First-principles data

## tetragonal LaMnGe (P4/nmm)
GGA-PBEsol results
current-weighted MFP at 300 K: 4.3 nm
absolute spin polarisation of the current: 0.0 %